Computed values

La4Y6Pd3Pt [P1] by PBEsol -> conventional cell volume 377.9 Å³, number of formula units Z 1, volume per atom 26.99 Å³
N2 W1 [P-6m2] by MS1 -> unit cell volume (Z = 1) 28.73 Å³
Cs1 K1 S1 [R-3m] by HSE06 -> unit-cell volume (hexagonal axes, Z = 6) 717.9 Å³
Bi3 C2 Sc9 [P-3m1] by r2SCAN -> cell volume V (14 atoms) 285.2 Å³
Be1 Sb2 [C2/c] by r2SCAN+rVV10 -> volume of the unit cell 1241 Å³, number of atoms in the cell 48
Al1 Fe1 O4 [I4_1md] by r2SCAN+U -> volume of the conventional unit cell (24 atoms) 216.7 Å³
ScMgPt2 [Fm-3m] by r2SCAN -> unit cell volume (16 atoms) 266.4 Å³
In1 S3 Sc1 [P3m1] by r2SCAN+rVV10 -> volume of the unit cell (Z = 1) 117.1 Å³
Ba1 Mo2 O9 Tc1 [P-3m1] by r2SCAN+U -> unit cell volume 173.7 Å³, number of atoms in the cell 13
Cs2 N2 Te1 Zn3 [P6/mmm] by PBE -> volume of the conventional unit cell 250.7 Å³, number of atoms in the cell 8, volume per atom 31.34 Å³
As2 In6 N1 P1 Sb2 [Cm] by r2SCAN -> unit-cell volume (Z = 2) 658.5 Å³
Pb6 S5 Se1 [C2/m] by PBEsol -> volume of the unit cell 627.9 Å³, number of atoms in the cell 24, volume per atom 26.16 Å³